DFT results

Experimentally, CSi (cubic, F-43m) has a surface ionisation energy of 7 eV (photoemission threshold). The (112̄0) surface of 24R-CSi in R3m, no. 160 (outermost layer CSi, subsurface CSi, from the bulk band edges) was studied in r²SCAN, where its surface ionisation energy equals 6.14 eV.

O₇Ti₂Tl₂ in P2₁, no. 4 was studied in r²SCAN, where its mass density equals 7.83 g/cm3, its E_compound − E_competing phases equals 84 meV per atom and its cohesive energy Ec equals 5.13 eV per atom.

Co₂MgMn₂O₈ in Imm2, no. 44 was studied in r2SCAN+U and HSE06 (remark: signs depend on the cell's orientation), where its piezoelectric stress coefficient e15 equals 0.23 C/m2, its piezoelectric stress coefficient e24 equals -0.32 C/m2, its piezoelectric stress coefficient e31 equals 0.29 C/m2, its piezoelectric stress coefficient e32 equals -0.24 C/m2 and its piezoelectric stress coefficient e33 equals 0.01 C/m2.

Within r²SCAN, Al₄Fe₃Ni in P4/mmm, no. 123 is found to have a resistivity–mean free path product along the worst axis of 24.9 ×10⁻¹⁶ Ω m² and a spin polarization of the current of 36 %.

Within r2SCAN+rVV10, Nb₃Te(110) [Pm3̄n] on Ru₂Si(010) [Pnma] is found to have a W_sep of 5.13 J m-2, a minimum interfacial distance of 2.56 Å and a contact potential difference Φ(film) − Φ(substrate) of -1.27 eV.

Within HSE06, Cl₉Cs₃Mo₂ in P6₃/mmc, no. 194 is found to have a theoretical band gap of 3.59 eV.

Within r²SCAN, ScPSe in P4/nmm is found to have an average QTAIM atomic volume of Sc of 10.3 Å^3, an average QTAIM atomic volume of P of 18.9 Å^3 and an average QTAIM atomic volume of Se of 25.6 Å^3.

Within r2SCAN+U+rVV10, K2NiCl6 in Fm-3m is found to have an electric field gradient (EFG) Vzz at potassium nuclei of 0.00 ×10²¹ V/m², an electric field gradient (EFG) Vzz at nickel nuclei of 0.00 ×10²¹ V/m², an electric field gradient (EFG) Vzz at chlorine nuclei of 26.7 ×10²¹ V/m², a chlorine electric field gradient (EFG) asymmetry parameter of 0.00, a Cl quadrupolar coupling magnitude of 52.7 MHz and a highest NQR transition frequency for Cl of 26.3 MHz.

Within r²SCAN, a neutral Ni vacancy in CaCu5-type LaNi5 in P6/mmm (site 2c at 1/3 2/3 0, Ni-rich) is found to have an energy of formation with atoms fixed at their unrelaxed positions of 0.99 eV and a ΔM_tot of -0.5 Bohr magnetons.

F₅InZn in C2/c, no. 15 was studied in r²SCAN (remark: without LO-TO splitting), where its highest-frequency Γ mode without LO–TO splitting equals 596 1/cm.

Within r²SCAN, a random solid solution of YP₀.₅V₀.₅O₄ in I4₁/amd, no. 141 is found to have a mixing enthalpy of 3.9 meV per atom, a regular-solution coefficient of the mixing energy of 0.094 eV per shared site, a mass density of 4.24 g/cm3 and a relative volume of mixing ΔV_mix/V_Vegard of 0.1 %.

Within r2SCAN+U, FeGa₄MgO₈ in Cm, no. 8 is found to have an elastic tensor component C46 of 23.4 GPa.